Calculated properties

KBCN [Ima2] by r2SCAN+rVV10 -> cohesive energy per atom 5.06 eV/atom